Simulation summary

Within DFT-r2SCAN, the (010) surface of RbLiF2 (C2/c) (ending in 2 Li over F) is found to have an outward relaxation of surface Li atoms relative to the slab center of -0.20 Å.

Within r2SCAN+rVV10 with HSE06 band edges, Cd(0001) on top of Y<sub>2</sub>O<sub>3</sub>(110) (remark: this method failed a lab check: a barrier's change between two metals on one substrate) is found to have an n-type barrier height of 2.10 eV and a p-type barrier height of 3.58 eV.

Ba1 Bi2 Nb2 O9 (Cmc2<sub>1</sub>) was studied in DFT-r2SCAN, where its E above hull equals 0.0 meV per atom, its atomization energy per atom equals 5.69 eV atom⁻¹, its ρ<sub>calc</sub> equals 7.31 g/cm³ and its E<sub>form</sub> (SOC) equals -2.407 eV atom⁻¹.

Cd3 Se1 Te5 Zn3 (P3m1) was studied in DFT-PBEsol, where its minimum optical phonon frequency ω<sub>min</sub> at the Γ point (imaginary modes negative) equals 20.42 cm^-1 and its 300 K lattice thermal conductivity (LTC) transverse to the c axis equals 2.818 W/(m·K).

Within DFT-r2SCAN, ZnO(000-1) covered by Zr<sub>5</sub>Ge<sub>3</sub> is found to have an interface energy E<sub>int</sub> of -2.39 J/m2.

Within DFT-r2SCAN, Hf2ZnAl3 (R-3m) is found to have a minimum optical phonon frequency ω<sub>min</sub> at the Γ point (imaginary modes negative) of 122.5 cm^-1.

Within DFT-r2SCAN, NdFe4B4 (P42/n) is found to have a distance between nearest boron atoms of 1.75 Å, a d<sub>NN</sub>(Fe–B) of 2.02 Å and a d<sub>NN</sub>(Nd–B) of 2.79 Å.

LaNbN2 (Pnma) was studied in DFT-r2SCAN, where its incompressibility equals 196 GPa.

Within r2SCAN+rVV10 with HSE06 band edges, Bi(0001) deposited on GaN(10−10) (wurtzite type) is found to have an n-type barrier height of 1.38 eV.

The 193Ir Mössbauer spectrum of Al2 Fe1 Ir2 Mn1 Ti2 (P-4m2) was studied in DFT-r2SCAN, where its average isomer shift relative to Ir metal equals 1.08 mm/s.

Ag3OsCl2F6 (C2/m) was studied in r2SCAN shifted to the HSE06 gap, where its refractive index in the long-wavelength limit equals 1.90, its high-frequency dielectric constant equals 3.60, its refractive index n (λ = 589 nm) equals 2.42, its long-wavelength refractive-index anisotropy equals 0.166, its birefringence (λ = 589 nm) equals 0.749 and its direct absorption onset at α = 1 μm⁻¹ equals 2.09 eV.

Within DFT-HSE06, a magnesium-site vacancy in ordered Mg<sub>0.5</sub>Zn<sub>0.5</sub>S (P-4m2) (remark: further charges may be stable) is found to have a transition level (4+/2+) above E<sub>v</sub> of 0.08 eV, a transition level (4+/2+) below E<sub>c</sub> of 3.72 eV, a transition level (2+/0) above E<sub>v</sub> of 1.00 eV, a transition level (2+/0) below E<sub>c</sub> of 2.81 eV, a transition level (0/2−) above E<sub>v</sub> of 1.61 eV and a transition level (0/2−) below E<sub>c</sub> of 2.20 eV.

Y4In2O (I4/mmm) was studied in DFT-r2SCAN, where its E<sub>form</sub> equals -1.30 eV atom⁻¹.

Within r2SCAN+rVV10 shifted to the HSE06 gap, Ba1 Br1 I1 (Pnma) is found to have a refractive index in the long-wavelength limit of 1.98, a high-frequency dielectric constant of 3.92, a refractive index n (λ = 589 nm) of 2.03, a long-wavelength refractive-index anisotropy of 0.010, a birefringence (λ = 589 nm) of 0.011 and an Abbe number V<sub>d</sub> of 27.

Holes in Mg2 S1 Se2 Zn1 (Cmc2<sub>1</sub>) was studied in r2SCAN + spin-orbit coupling, where its S at carrier concentration 1e+18 cm⁻³ and T = 300 K equals 536 uV/K, its S at carrier concentration 1e+19 cm⁻³ and T = 300 K equals 342 uV/K, its S at carrier concentration 1e+20 cm⁻³ and T = 300 K equals 174 uV/K and its S at carrier concentration 1e+21 cm⁻³ and T = 300 K equals 62 uV/K.

Co2 Ga1 Ti1 (P4/mmm) was studied in DFT-r2SCAN, where its ε<sub>1</sub> at 633 nm equals 22 and its imaginary part of the relative permittivity at 633 nm equals 23.

As1 Ge1 Hf1 (P4/nmm) was studied in DFT-r2SCAN, where its mean atomic volume equals 18.4 Å3/atom.

Ba3 Ge2 In4 (C2/m) was studied in DFT-r2SCAN, where its plasma frequency equals 2.22 eV, its rms electron group velocity at E<sub>F</sub> equals 4.22 ×10⁵ m/s, its electrical resistivity times electron MFP equals 44.3 ×10⁻¹⁶ Ω m², its minimum unscreened plasma frequency equals 1.93 eV, its maximum plasma frequency equals 2.42 eV and its resistivity–mean free path product along the best axis equals 36.6 ×10⁻¹⁶ Ω m².

O12 Te1 Tl6 (R-3) was studied in r2SCAN + spin-orbit coupling (remark: The undoped crystal's own electrons and holes change the coefficient by 10 μV/K or more up to 10²⁰ per cm³ at 300 K, up to 10²¹ at 600 K and up to 10²¹ at 900 K, and the second set's often at heavier doping and lower temperature too. Those values, of which some even have their sign reversed, hang on the gap, and on giving electrons and holes the same relaxation time. r2SCAN usually makes a gap too narrow. HSE06 gives these bands a gap of 0.81 eV; The holes are so heavy that they may hop rather than move in bands, which the calculation assumes), where its Seebeck coefficient at zero doping and 300 K with 1/τ(E) ∝ DOS(E) equals -104 uV/K, its Seebeck coefficient at zero doping and 600 K with 1/τ(E) ∝ DOS(E) equals -71 uV/K and its Seebeck coefficient at zero doping and 900 K with 1/τ(E) ∝ DOS(E) equals -58 uV/K.

Nb6 Sb1 Sn1 (Pm-3) was studied in DFT-r2SCAN, where its ε<sub>2</sub>^inter(3 eV) equals 22 and its ε<sub>2</sub>^inter(5 eV) equals 9.0.

Hg1 O10 V4 (C2/m) was studied in r2SCAN+U, where its elastic shear modulus equals 33.4 GPa, its Young modulus equals 86.2 GPa, its Poisson's coefficient ν equals 0.29, its ρ<sub>calc</sub> equals 4.79 g/cm³, its incompressibility K equals 50.0 GPa and its A<sub>U</sub> equals 2.4.

Within DFT-r2SCAN, Ag2SiS3 (C2/c) is found to have an electron effective mass at 16° from the a axis of 0.16 m_0, an effective electron mass at 16° to the ab-plane normal of 0.27 m_0 and an effective electron mass in the b direction of 0.34 m_0.

Within DFT-r2SCAN, chalcopyrite BeSnP<sub>2</sub> (T = 300 K) is found to have a median mean free path Λ of thermal energy carriers of 430 nm, a thermal-conductivity-weighted median phonon group velocity of 3.0 km s⁻¹ and a κ-weighted median phonon relaxation time of 140 ps.

Within DFT-r2SCAN, Sc3Rh4Ga (R-3m) is found to have an E<sub>form</sub> of -1.04 eV atom⁻¹.